DFT (PBEsol) predicts that LaZrAs<sub>2</sub> (R-3m) has a volume of the unit cell (hexagonal axes, Z = 3) of 281.4 Å³.
r2SCAN+rVV10 gives Y2Mg3In3 (Pmmm) a volume of the unit cell (8 atoms) of 190.8 Å³.
DFT (r2SCAN) predicts that WSnS<sub>4</sub> (Imma) has a volume of the unit cell (Z = 4) of 549.4 Å³ and a volume per atom of 22.89 Å³.
DFT (r2SCAN) gives Y₄TeSSe₄ (Cm, No. 8) a volume of the unit cell of 587.0 Å³ and a number of formula units Z of 2.
r2SCAN+rVV10 predicts that K₃SmAs₂S₈ (C2/c, No. 15) has a volume of the unit cell of 1510 Å³ and a number of formula units Z of 4.
DFT (r2SCAN) predicts that RuCo<sub>4</sub>Cu<sub>4</sub> (I4/mmm) has a volume of the unit cell (18 atoms) of 208.2 Å³.
DFT (r2SCAN) gives CaGeN2 (R-3m) a volume of the unit cell (hexagonal axes) of 134.6 Å³, a number of atoms in the cell of 12 and a volume per atom of 11.22 Å³.
DFT (r2SCAN) predicts that Ta<sub>2</sub>Ru<sub>3</sub>Zn<sub>2</sub> (I4/mmm) has a volume of the unit cell (Z = 2) of 207.8 Å³.